First-principles data

## Ni<sub>3</sub>Pt<sub>2</sub> (Pm, no. 6)
r2SCAN + SOC results
magnetocrystalline anisotropy coefficient: 1.36 MJ/m³
magnetocrystalline anisotropy (MCA): 0.18 meV per magnetic atom
anisotropy field B<sub>a</sub>: 5.9 T
magnetic hardness parameter √(K/(μ₀M_s²)): 2.24
theoretical (BH)_max: 68 kJ/m³
magnetization due to electron spin: 0.58 T

## Li<sub>2</sub>Cd<sub>2</sub>O<sub>3</sub>(101) surface (C2/m, no. 12)
r2SCAN results
surface energy γ: 0.59 J m⁻²

## LaNi<sub>2</sub>GeP (P4/nmm, no. 129)
r2SCAN results
elastic constant C<sub>11</sub>: 221 GPa
elastic constant C<sub>12</sub>: 73.9 GPa
elastic constant C<sub>13</sub>: 105 GPa
elastic constant C<sub>33</sub>: 201 GPa
elastic constant C<sub>44</sub>: 96.0 GPa
elastic constant C<sub>66</sub>: 59.1 GPa

## Tl<sub>2</sub>AgScCl<sub>6</sub> (I4/m, no. 87)
r2SCAN+rVV10 results
Sc–Cl nearest-neighbor distance: 2.47 Å
Ag–Cl nearest-neighbor distance: 2.65 Å
Tl–Cl nearest-neighbor distance: 3.24 Å